First-principles data

Task: estimate the hybrid DFT (HSE06) result for HoCuPb in P63mc.
Answer: undoped Seebeck coefficient (a, 300 K) -10 μV/K, undoped Seebeck coefficient (a, 600 K) -19 μV/K, undoped Seebeck coefficient (a, 900 K) -26 μV/K, undoped Seebeck coefficient (c, 300 K) -11 μV/K, undoped Seebeck coefficient (c, 600 K) -21 μV/K and undoped Seebeck coefficient (c, 900 K) -28 μV/K

Q: What does r²SCAN with HSE06 band edges give for interstitial Be in BeCd4S5 in I-4 (at the defect's most favorable μ limit) (remark: further charges may be stable)?
A: The formation energy with Fermi level in mid gap is 0.94 eV.

Q: What does DFT (r2SCAN) give for SnCaRa in Pnma?
A: The electrons per atom (filled shells, Sn 5s) is 1.7, the band centre from the valence band top (filled shells, Sn 5s) is -6.22 eV, the electrons per atom (filled shells, Sn 5p) is 4.5 and the band centre from the valence band top (filled shells, Sn 5p) is -0.80 eV.

Task: estimate the DFT (r2SCAN) result for mullite-type Al2Ga2Bi2O9 (at T = 300 K).
Answer: frequency below which heat is carried (50%) 46 cm-1 and frequency below which heat is carried (90%) 196 cm-1

Q: What does DFT (r2SCAN) give for IrNiMnScY in P4/nmm?
A: The density is 7.94 g/cm³, the energy above competing phases is 67 meV/atom, the cohesive energy is 5.19 eV/atom and the states at Fermi level is 0.82 per eV per atom.

Task: estimate the DFT (r2SCAN) result for MnRb3H6 in Fm-3m.
Answer: nearest neighbours (Mn–H) 1.66 Å and nearest neighbours (Rb–H) 2.68 Å

Q: What does r²SCAN+rVV10 give for La2Te5 in Cmcm?
A: The permittivity at 633 nm (ε1) is 1.6 and the permittivity at 633 nm (ε2) is 2.8.

Task: estimate the DFT (r2SCAN) result for Ru2Ba2Si2C in C2/m.
Answer: shear modulus 36.0 GPa, Young's modulus 91.0 GPa, Poisson ratio 0.26, density 5.76 g/cm³, hydrostatic bulk modulus 61.0 GPa and universal anisotropy index 0.66

Q: What does r²SCAN with HSE06 band edges give for the Rh2Si–ZnTe(001) interface (remark: this method failed a lab check: a barrier's change between two contacts on one III–V crystal; this method failed a lab check: a barrier's change between two nitrides or other such compounds on Si or Ge)?
A: The electron barrier is 1.57 eV and the hole barrier is 0.38 eV.

Task: estimate the PET-OMAD-S+D3(BJ) (machine-learned potential) result for tetragonal scheelite BiVO4 in I41/a (-3% biaxial strain in the (110) plane).
Answer: energy relative to the unstrained cell 13.82 meV/atom and mean in-plane stress, positive in tension -5.779 GPa

Q: What does r²SCAN+U give for YMnO5B in C2/m?
A: The density is 4.50 g/cm³ and the energy above competing phases is 36 meV/atom.

Task: estimate the DFT (r2SCAN) result for Sc4SbTeSe2 in P2/m.
Answer: states at the Fermi level per eV per atom of its element (Sc 3d) 0.92, states at the Fermi level per eV per atom of its element (Sb 5s) 0.005, states at the Fermi level per eV per atom of its element (Sb 5p) 0.087, states at the Fermi level per eV per atom of its element (Te 5s) 0.004, states at the Fermi level per eV per atom of its element (Te 5p) 0.077 and states at the Fermi level per eV per atom of its element (Se 4p) 0.040

Task: estimate the r²SCAN+rVV10 result for C18H12F4MnN2O6 in P-1.
Answer: field gradient Vzz (N) -7.61 ×10²¹ V/m², field gradient's asymmetry (N) 0.26, quadrupole coupling size (N) 3.76 MHz, highest NQR line (N) 3.07 MHz, field gradient Vzz (Mn) -1.46 ×10²¹ V/m² and field gradient's asymmetry (Mn) 0.79

Q: What does DFT (r2SCAN) give for ZnAuRhSc in F-43m?
A: The mean Bader charge (Sc) is 1.64 e, the mean Bader charge (Rh) is -0.90 e, the mean Bader charge (Au) is -1.10 e and the mean Bader charge (Zn) is 0.36 e.

Q: What does DFT (r2SCAN) give for SrCaNi2H6 in Fm-3m?
A: The energy of formation is -0.48 eV per atom.

Task: estimate the HISS result for Pd5TiP in P4/mmm (remark: without LO-TO splitting).
Answer: top optical phonon 332 cm⁻¹